Calculated properties

formula, symmetry, case, method, result
Yb3Cu4Ge4 (ytterbium copper germanide), Immm, "(121)-oriented surface, Cu-terminated, with Ge beneath", r²SCAN, site-projected magnetic moment of the outermost Yb atoms 0.19 μ_B
BaCrP2O7, P-1, "(011)-oriented surface, O-terminated, with O and Ba beneath", r2SCAN+U, site-projected magnetic moment of the outermost Cr atoms 3.02 μ_B
Yb2Ge2O7 pyrochlore, -, "(110)-oriented surface, terminated by half a plane of YbGe, with 2 O beneath", r²SCAN, site-projected magnetic moment of the outermost Yb atoms 0.83 μ_B